Simulation summary

1. In₈Te₃Se₃S₂ (space group P3m1, #156): PBE+D3(BJ) volume of the conventional unit cell 492.5 Å³, number of formula units Z 1
2. RbAlC₂O₆ (space group R3̄, #148): mBEEF unit cell volume (hexagonal axes, 30 atoms) 371.1 Å³
3. SnSe (stannous selenide) (space group Pnma, #62): vdW-DF-cx conventional cell volume (Z = 4) 208.2 Å³
4. FrYSe₂ (francium yttrium selenide) (space group R3̄m, #166): r2SCAN+D3(BJ)-ATM unit cell volume (hexagonal axes) 395.5 Å³, number of formula units Z 3
5. TbGaF₆ (terbium gallium fluoride) (space group Fm3̄m, #225): DFT-PBE unit cell volume (32 atoms) 558.7 Å³
6. La₂Rh₃Au intermetallic (space group R3̄m, #166): revTPSS volume of the unit cell (hexagonal axes) 341.9 Å³, number of atoms in the cell 18
7. As2Sn2O7 (space group Fd-3m): DFT-PBEsol unit cell volume 1070 Å³, number of formula units Z 8
8. V7Re (space group I4/mmm): DFT-PBEsol cell volume V (16 atoms) 209.2 Å³
9. CuPt-ordered GaInSb2 (space group R3m): PET-OMAD-S (machine-learned potential) unit-cell volume (hexagonal axes) 378.9 Å³, number of formula units Z 3, volume per atom 31.58 Å³
10. Zn₂MoO₅ (zinc molybdenum oxide) (space group Pnma, #62): DFT (r2SCAN) cell volume 431.7 Å³, number of atoms in the cell 32
11. Ti₃CoPd₂Ge₃ (titanium cobalt palladium germanide) (space group Amm2, #38): DFT-PBE unit cell volume 273.2 Å³, number of formula units Z 2
12. Ta₄AlC₃ MAX phase: PBE+D3 cell volume V (16 atoms) 201.8 Å³
13. BiSnI₂ (bismuth tin iodide) (space group R3̄m, #166): DFT (r2SCAN) cell volume V (hexagonal axes) 1013 Å³, number of atoms in the cell 24
14. Pb₂ZrTiN₄ (lead zirconium titanium nitride) (space group P4mm, #99): DFT-PBEsol volume of the conventional unit cell 120.8 Å³, number of formula units Z 1
15. wolframite-type MgMoO4 (space group P2/c): DFT (r2SCAN) unit cell volume (Z = 2) 130.3 Å³
16. In₃NSb₂ (space group P3m1, #156): DFT (r2SCAN) cell volume V 168.8 Å³, number of atoms in the cell 6, volume per atom 28.13 Å³